1. Ba2LaBiO6 (R-3): r²SCAN+rVV10 density 7.07 g/cm³, energy above competing phases -66 meV/atom, cohesive energy 5.50 eV/atom
2. Sr2MnRhSi2 (P-4m2): r²SCAN density 4.37 g/cm³, cohesive energy 4.19 eV/atom, states at Fermi level 0.292 per eV per atom
3. CsK2MnH6 (I4/mmm): r²SCAN density 2.85 g/cm³, energy above competing phases 45 meV/atom, cohesive energy 2.16 eV/atom
4. lanthanum oxyiodide (P4/nmm): r²SCAN+rVV10 density 5.94 g/cm³, cohesive energy 5.95 eV/atom
5. NaNiH3 (Pm-3m): GGA-PBE density 3.57 g/cm³, cohesive energy 2.69 eV/atom, states at Fermi level 0.17 per eV per atom
6. Li2Zn3Ga (P6_3/mmc): r²SCAN density 4.99 g/cm³, cohesive energy 1.96 eV/atom, states at Fermi level 0.27 per eV per atom
7. La9Co2N9 (I4/mmm): r²SCAN density 6.87 g/cm³, cohesive energy 5.73 eV/atom, states at Fermi level 0.30 per eV per atom
8. Li3Al3SiCl16 (P-43n): r²SCAN density 1.84 g/cm³, energy above competing phases 0 meV/atom, cohesive energy 3.59 eV/atom